hybrid DFT (HSE06) run on CuSr₂O₂I (space group R3̄m, rhombohedral) finished: unit cell volume (hexagonal axes) = 433.5 Å³, number of atoms in the cell = 18, volume per atom = 24.09 Å³
DFT (r2SCAN) run on SrZnIn (space group Pnma) finished: volume of the unit cell (12 atoms) = 318.0 Å³
MACE-MPA-0 (machine-learned potential) run on NbRuO₄ (space group Cmmm, orthorhombic) finished: cell volume (12 atoms) = 140.0 Å³, volume per atom = 11.67 Å³
HSEsol run on CrPb₁₅Te₁₆ (space group Im3̄m, cubic) finished: unit cell volume = 2093 Å³, number of atoms in the cell = 64, volume per atom = 32.71 Å³